Calculated properties

Formula & Symmetry & Case & Functional & Remark & E$_{surf}$ [J m⁻²] \\
\hline
Ge$_{2}$Rh$_{2}$Sm (103) surface & I4/mmm, No. 139 & - & DFT (r2SCAN) & - & 1.3 \\
Cu$_{5}$La$_{4}$Y (110) surface & P4/mmm, No. 123 & 7.5 Å film & r2SCAN+SOC & doubtful: it includes the strain energy of another functional's geometry & 0.9 \\